Task: estimate the r2SCAN result for Ti5Rh4Cu in P4/mmm.
Answer: log-log slope of magnetic moment versus volume 7.26 and B 183 GPa

Q: What does r²SCAN+rVV10 give for Cs3PbCe3Te8 in R-3m?
A: The V_zz at the Cs nucleus is -7.96 ×10²¹ V/m², the η_Q(Cs) is 0.75, the Cs quadrupolar coupling magnitude is 0.661 MHz, the highest ν_NQR(Cs) is 0.133 MHz, the V_zz at the Pb nucleus is -4.00 ×10²¹ V/m² and the η_Q(Pb) is 0.43.